Calculated properties

| Formula | Symmetry | Method | Width of hyperbolic range [eV] | Mean interband ε2 from 800 to 2500 nm |
|---|---|---|---|---|
| MgPtZn4 | No. 191 | r2SCAN meta-GGA | 0.00 | 37 |
| Y4Cu3O4S4 | I-42m | r2SCAN meta-GGA | 0.13 | 0.84 |
| Ta2Pt3Zn | P4/mmm | r2SCAN meta-GGA | 0.00 | 34 |